AlGa in P-3m1 by r2SCAN → net magnetization 0.00 μB/atom
Tl2PtAs2S6 in P-3 by rev-vdW-DF2 → net magnetization 0.00 μB/atom
cubic perovskite rubidium lead trichloride by PBE → net magnetization 0.00 μB/atom
Na3TbCl6 in R-3 by r2SCAN (remark: 4f moments left out) → net magnetization 0.00 μB/atom
Al2Fe3B2 in Cmmm by r2SCAN (remark: the magnetic order is undecided) → net magnetization 0.00 μB/atom
Ta2PtSe6 in C2/m by r2SCAN+D4 → net magnetization 0.00 μB/atom
Ta5GeC4 in R3m by r2SCAN → net magnetization 0.00 μB/atom
Ca2BN2Cl in Pnma by r2SCAN → net magnetization 0.00 μB/atom
MgPb2TeO6 in R3 by r2SCAN → net magnetization 0.00 μB/atom
TlGe2SbSe6 in P1 by r2SCAN+rVV10 → net magnetization 0.00 μB/atom
defect chalcopyrite HgGa2Te4 in I-4 by r2SCAN+rVV10 → net magnetization 0.00 μB/atom
Hg3Te2 in P21 by r2SCAN → net magnetization 0.00 μB/atom
InPd2Sb in P-6m2 by r2SCAN → net magnetization 0.00 μB/atom
PtNi2Fe in I4/mmm by r2SCAN+rVV10 → net magnetization 1.26 μB/atom
Ru2CoPtAl4 in P4/mmm, (110) surface, 4.2 Å film by r2SCAN → net magnetization 0.18 μB/atom
LiB2C2 in P-3m1 by r2SCAN+rVV10 → net magnetization 0.00 μB/atom